DFT results

Within DFT-r2SCAN, orthorhombic Zn2HgO3 (Fdd2) (at 300 K) is found to have a median phonon mean free path for heat conduction of 6.5 nm, a median speed of heat-carrying phonons of 1.6 km s⁻¹ and a median lifetime of heat-carrying phonons of 3.4 ps. Within DFT-r2SCAN, CaZr(AsO4)2 (I-4m2) (at 300 K) is found to have a median phonon mean free path for heat conduction of 31 nm, a median speed of heat-carrying phonons of 3.7 km s⁻¹ and a median lifetime of heat-carrying phonons of 7.5 ps. MgZn4S5 (P3m1) (at 600 K) was studied in DFT-r2SCAN, where its median phonon mean free path for heat conduction equals 110 nm, its median speed of heat-carrying phonons equals 2.6 km s⁻¹ and its median lifetime of heat-carrying phonons equals 35 ps. tetragonal MoVO5 (P4/n) (at 600 K) was studied in r2SCAN+U+rVV10, where its median phonon mean free path for heat conduction equals 11 nm, its median speed of heat-carrying phonons equals 2.8 km s⁻¹ and its median lifetime of heat-carrying phonons equals 4.0 ps.